HSE predicts that Ga3AgK2F12 [No. 166] has a calculated band gap of 4.99 eV.